Calculated properties

Crystal & Space group & Method & Remark & Result \\
\hline
MgMo6Cl14 (magnesium molybdenum chloride) & R-3 & r²SCAN+rVV10 & - & magnetic moment per formula unit 0.00 μB \\
Fe2GaIrO6 (iron gallium iridium oxide) & R3 & r2SCAN meta-GGA & - & net magnetic moment 0.00 μB/formula unit \\
BaCu2O2 (barium copper oxide) & I41/amd & r²SCAN+rVV10 & - & total magnetic moment per formula unit 0.00 μB \\
Fe2P2N3Br3 & P1 & rVV10 & - & net magnetic moment 0.00 μB/formula unit \\
Ba2Pt2BBr2 & I4/mmm & r2SCAN meta-GGA & - & total spin moment 0.00 μB per formula unit \\
Hg8Zn3FeSe12 (mercury zinc iron selenide) & P1 & r²SCAN+rVV10 & - & magnetic moment per formula unit 0.00 μB \\
In3AlTi2Se10 & Cm & r²SCAN+rVV10 & - & net magnetic moment per f.u. 0.00 μB \\
MnFe3N4 (manganese iron nitride) & P-43m & PBEsol+SOC & - & net magnetic moment per f.u. 1.39 μB \\
CeRhZn2 intermetallic & Cmcm & r2SCAN meta-GGA & the magnetic order is undecided & net moment per formula unit 0.00 μB \\
NiFeO3 (nickel iron oxide) & R32 & revPBE & - & total magnetic moment 0.01 μB/formula unit \\
MgMnOS & Cm & B3LYP & - & magnetic moment per formula unit 0.00 μB \\
AgCuCdSiSe4 & I-4 & HSE06 hybrid DFT & - & net moment 0.00 μB/formula unit \\
LuRhCl6 (lutetium rhodium chloride) & P312 & rev-vdW-DF2 & - & total spin moment per formula unit 0.00 μB \\
SrO2 (strontium oxide) & Pnma & r²SCAN+rVV10 & - & magnetic moment 0.00 μB/formula unit \\
AgCuZr2S4 (silver copper zirconium sulfide) & C2/m & r2SCAN meta-GGA & - & total spin moment 0.00 μB per formula unit \\
KGdP2O7·2H2O & P21/c & r2SCAN meta-GGA & - & total magnetic moment 7.00 μB per formula unit \\